Crystal & Symmetry & Method & Unit cell volume (24 atoms) [Å³] \\
\hline
Y$_5$ScAs$_3$Te$_3$ & Cm & PBEsol & 607.6 \\